According to derived from HSE06, and from the study of a defect (r2SCAN, against HSE06's band edges, with one trapped carrier's self-interaction removed), gallium incorporated on the germanium sublattice in Ca2Ge7O16 (space group P-4b2) has a distance of the dopant's acceptor level from the nearer band edge of 1.60 eV.